{"compound": "Li16In2S7", "space_group": "I4/mmm", "method": "r2SCAN meta-GGA", "magnetic moment [Bohr magnetons per atom]": 0.00}
{"compound": "tetragonal LiRh2Si2", "space_group": "P4/mbm, No. 127", "method": "r2SCAN meta-GGA", "magnetic moment [Bohr magnetons per atom]": 0.00}
{"compound": "hexagonal Li3Be3SiAs2", "space_group": "P-6m2, No. 187", "method": "r2SCAN meta-GGA", "magnetic moment [Bohr magnetons per atom]": 0.00}
{"compound": "orthorhombic CaPb2O3", "space_group": "Pmmm, No. 47", "method": "r2SCAN meta-GGA", "magnetic moment [Bohr magnetons per atom]": 0.00}
{"compound": "trigonal HfNbCrN3", "space_group": "P3m1, No. 156", "system": "uniaxial strain ∥ [0001]: +2%, transverse dimensions constant", "method": "DFT (PBE)", "magnetic moment [Bohr magnetons per atom]": 0.40}
{"compound": "orthorhombic EuBrCl", "space_group": "Pnma, No. 62", "method": "DFT (PBE)", "magnetic moment [Bohr magnetons per atom]": 2.33}
{"compound": "cubic ScNiBi", "space_group": "F-43m, No. 216", "system": "lattice parameters set to YNiBi values", "method": "WC", "magnetic moment [Bohr magnetons per atom]": 0.00}
{"compound": "orthorhombic LaThBeSi3", "space_group": "C2221, No. 20", "method": "r²SCAN+rVV10", "magnetic moment [Bohr magnetons per atom]": 0.00}
{"compound": "orthorhombic CsLaMgTe2S", "space_group": "Cmcm, No. 63", "method": "r2SCAN meta-GGA", "magnetic moment [Bohr magnetons per atom]": 0.00}
{"compound": "orthorhombic Li2SiN2", "space_group": "Ibam, No. 72", "method": "r2SCAN meta-GGA", "magnetic moment [Bohr magnetons per atom]": 0.00}
{"compound": "K2Pt2In", "space_group": "C2/c", "method": "r2SCAN meta-GGA", "magnetic moment [Bohr magnetons per atom]": 0.00}
{"compound": "trigonal MnAuSn2", "space_group": "P-3m1, No. 164", "method": "r2SCAN meta-GGA", "magnetic moment [Bohr magnetons per atom]": 0.00}
{"compound": "triclinic Hg2InSe3I", "space_group": "P1, No. 1", "method": "r²SCAN+rVV10", "magnetic moment [Bohr magnetons per atom]": 0.00}
{"compound": "monoclinic La3Bi5O8Te4", "space_group": "Cm, No. 8", "method": "r²SCAN+D4", "magnetic moment [Bohr magnetons per atom]": 0.00}
{"compound": "Na3Al3(BO3)4", "space_group": "F-43c", "method": "r2SCAN meta-GGA", "magnetic moment [Bohr magnetons per atom]": 0.00}
{"compound": "monoclinic CoHBO3", "space_group": "Cc, No. 9", "method": "r2SCAN meta-GGA", "magnetic moment [Bohr magnetons per atom]": 0.00}
{"compound": "orthorhombic ZnSbAs", "space_group": "Pna21, No. 33", "method": "r2SCAN meta-GGA", "magnetic moment [Bohr magnetons per atom]": 0.00}
{"compound": "orthorhombic TlAgTe", "space_group": "Pnma, No. 62", "method": "HSEsol", "magnetic moment [Bohr magnetons per atom]": 0.00}
{"compound": "orthorhombic TiBeSi", "space_group": "Pnma, No. 62", "method": "r2SCAN meta-GGA", "magnetic moment [Bohr magnetons per atom]": 0.00}
{"compound": "orthorhombic PBrCl2", "space_group": "Pnma, No. 62", "method": "PBE+D3", "magnetic moment [Bohr magnetons per atom]": 0.00}
{"compound": "ThRh2Ge2", "space_group": "I4/mmm", "method": "r²SCAN+rVV10", "magnetic moment [Bohr magnetons per atom]": 0.00}
{"compound": "monoclinic RbCuTeS3", "space_group": "P21/m, No. 11", "method": "r2SCAN meta-GGA", "magnetic moment [Bohr magnetons per atom]": 0.00}
{"compound": "hexagonal YHPo", "space_group": "P-6m2, No. 187", "method": "HSE06 hybrid DFT", "magnetic moment [Bohr magnetons per atom]": 0.00}
{"compound": "tetragonal chromium tetrafluoride (CrF4)", "space_group": "P41212, No. 92", "method": "r2SCAN meta-GGA", "magnetic moment [Bohr magnetons per atom]": 0.40}
{"compound": "FeCoSi", "space_group": "Pnma", "method": "r2SCAN meta-GGA", "magnetic moment [Bohr magnetons per atom]": 1.08}
{"compound": "SmThN2Br", "space_group": "P3m1", "method": "r2SCAN meta-GGA", "remark": "4f moments left out", "magnetic moment [Bohr magnetons per atom]": 0.00}
{"compound": "orthorhombic Ca2Pd8B2H", "space_group": "Cmmm, No. 65", "method": "r²SCAN+rVV10", "magnetic moment [Bohr magnetons per atom]": 0.00}
{"compound": "orthorhombic lanthanum monosilicide (LaSi)", "space_group": "Cmcm, No. 63", "method": "r2SCAN meta-GGA", "remark": "the magnetic order is undecided", "magnetic moment [Bohr magnetons per atom]": 0.07}
{"compound": "cubic CsSn2O3F3", "space_group": "F-43m, No. 216", "method": "HSE06 hybrid DFT", "magnetic moment [Bohr magnetons per atom]": 0.00}
{"compound": "SnClF3", "space_group": "I4mm", "method": "rev-vdW-DF2", "magnetic moment [Bohr magnetons per atom]": 0.00}
{"compound": "Na9Ga25N25", "space_group": "P3m1", "method": "DFT (PBEsol)", "magnetic moment [Bohr magnetons per atom]": 0.00}
{"compound": "tetragonal RhSbO4", "space_group": "I41md, No. 109", "method": "r²SCAN+rVV10", "magnetic moment [Bohr magnetons per atom]": 0.00}